Calculated properties

Cs2KMn(CN)6 (P2_1/c) by r2SCAN meta-GGA -> phonon entropy Sph(50 K) 91 J/(mol K), phonon entropy Sph(100 K) 195 J/(mol K), phonon entropy Sph(200 K) 352 J/(mol K), phonon entropy Sph(298 K) 467 J/(mol K), phonon entropy Sph(600 K) 696 J/(mol K), phonon entropy Sph(1000 K) 878 J/(mol K)
ilmenite-type NaBiO3 by r²SCAN+U, quasi-harmonic to first order, at constant pressure, with the electrons' part, if any -> constant-pressure heat capacity Cp at 300 K calculated with r2SCAN+U 103.5 J/(mol K)
Ca2LaPt (Cmcm) by r2SCAN meta-GGA -> energy above hull (E_hull) 40 meV atom⁻¹, atomisation energy per atom 4.08 eV per atom, DOS at the Fermi level 0.93 per eV per atom, band-structure Sommerfeld coefficient γ_band 8.76 mJ/(mol K²), density 5.35 g cm⁻³, heat of formation with spin-orbit effects included -0.619 eV per atom
anti-CdCl2-type Y2C by r²SCAN+rVV10 -> CV,m at 50 K 15.0 J/(mol K), CV,m at 100 K 37.2 J/(mol K), CV,m at 200 K 58.2 J/(mol K), CV,m at 298 K 66.0 J/(mol K), CV,m at 600 K 72.3 J/(mol K), CV,m at 1000 K 73.8 J/(mol K)
TiVCo2Bi2 (P-4m2), on the lattice of TiVCo2Sb2 by PBEsol+DMFT -> electronic heat capacity coefficient 53.418 mJ/(mol K²)
Ba2LuZrHO5 (Pmma) by r²SCAN, harmonic -> upper-to-lower edge frequency ratio of the lowest phonon band gap (r2SCAN, 1 if no gap) 1.07, vibrational zero-point energy at the r²SCAN level 60.2 meV atom⁻¹, vibrational contribution to the entropy at 298 K using the r²SCAN functional 257 J/(mol K)
CsCl-type TbTl by r2SCAN meta-GGA (remark: 4f levels left out) -> energy above hull (E_hull) 13 meV atom⁻¹, DOS at the Fermi level 0.68 per eV per atom, band-structure Sommerfeld coefficient γ_band 3.20 mJ/(mol K²), density 11.17 g cm⁻³, heat of formation with spin-orbit effects included -0.514 eV per atom
BaNi2Si2 (I4/mmm) by r2SCAN meta-GGA -> energy above hull (E_hull) 77 meV atom⁻¹, atomisation energy per atom 4.65 eV per atom, DOS at the Fermi level 0.47 per eV per atom, band-structure Sommerfeld coefficient γ_band 5.50 mJ/(mol K²), density 5.30 g cm⁻³
TiTaW2 (F-43m) by PET-OMAD-S (machine-learned potential) -> wavenumber of the lowest-lying optical phonon at the Brillouin zone centre (negative if imaginary) 129.4 cm^-1, isotropically averaged linear thermal expansion coefficient (TEC) at 300 K 6.423 ×10⁻⁶ K⁻¹, heat-capacity-weighted average of the mode Grüneisen parameters at 300 K 1.642, heat capacity Cp at 300 K 95.64 J/(mol K), S_298.15 139.80 J/(mol K)
CeTcMnSi2 (I-4m2) by r2SCAN meta-GGA -> energy above hull (E_hull) 0.0 meV atom⁻¹, atomisation energy per atom 5.23 eV per atom, DOS at the Fermi level 0.59 per eV per atom, band-structure Sommerfeld coefficient γ_band 6.95 mJ/(mol K²), density 6.72 g cm⁻³
Mo2CAs (Pmm2) by PBEsol+DMFT -> electronic heat capacity coefficient 5.164 mJ/(mol K²)
Ca2Pd4InAs3 (P-4m2) by r2SCAN meta-GGA -> energy above hull (E_hull) 80 meV atom⁻¹, atomisation energy per atom 3.93 eV per atom, DOS at the Fermi level 0.49 per eV per atom, band-structure Sommerfeld coefficient γ_band 11.6 mJ/(mol K²), density 7.18 g cm⁻³
Ca2CdO3 (P-3m1) by PET-OMAD-S (machine-learned potential) -> S_298.15 139.14 J/(mol K)
TiNbGa2 (P4/mmm) by r2SCAN meta-GGA -> energy above hull (E_hull) 42 meV atom⁻¹, atomisation energy per atom 4.64 eV per atom, DOS at the Fermi level 0.44 per eV per atom, band-structure Sommerfeld coefficient γ_band 4.16 mJ/(mol K²), density 7.35 g cm⁻³
PtNi2Cu3(11-20) (P-6m2), 5.2-Å-thick slab by PBEsol+DMFT -> electronic heat capacity coefficient 34.962 mJ/(mol K²)
Sc2VRu5B2 (P4/mbm) by r2SCAN meta-GGA -> energy above hull (E_hull) 0.0 meV atom⁻¹, atomisation energy per atom 6.28 eV per atom, DOS at the Fermi level 0.64 per eV per atom, band-structure Sommerfeld coefficient γ_band 15.0 mJ/(mol K²), density 8.54 g cm⁻³